First-principles data

[SCAN] Sn (space group P63/mmc): unit cell volume = 281.5 Å³, number of atoms in the cell = 8, volume per atom = 35.18 Å³
[r2SCAN] SnCu₂Se₂S (space group Cmc2₁, #36): unit cell volume (24 atoms) = 531.8 Å³
[MACE-MPA-0 (machine-learned potential)] TaNb7 (space group I4/mmm): unit cell volume (16 atoms) = 292.3 Å³
[rSCAN] wurtzite SiGe (space group P6₃mc, #186): unit cell volume = 85.56 Å³, number of atoms in the cell = 4, volume per atom = 21.39 Å³
[PBEsol] MgZn (space group P4/mmm, #123): unit cell volume = 34.49 Å³, number of formula units Z = 1
[r2SCAN+rVV10] BiFe₂V₂As (space group P-4m2, #115): unit cell volume = 91.32 Å³, number of atoms in the cell = 6
[PBEsol] fergusonite NbLaO₄: unit cell volume = 326.3 Å³, number of formula units Z = 4
[PBEsol] V₈WMo (space group P-1, #2): unit cell volume = 134.4 Å³, number of formula units Z = 1, volume per atom = 13.44 Å³
[PBE] Pb (space group Fm-3m, #225): unit cell volume (4 atoms) = 127.3 Å³
[SevenNet-l3i5 (machine-learned potential)] Cu₂Co₂MoTi₃ (space group P4mm, #99): unit cell volume = 109.2 Å³, number of atoms in the cell = 8, volume per atom = 13.65 Å³
[r2SCAN] Pd₆RhCr (space group P4/mmm, #123) (remark: doubtful): unit cell volume (Z = 1) = 117.6 Å³, volume per atom = 14.70 Å³
[PET-MAD-S 1.6 (machine-learned potential)] In3Ga3P5As (space group P3m1): unit cell volume (Z = 1) = 280.2 Å³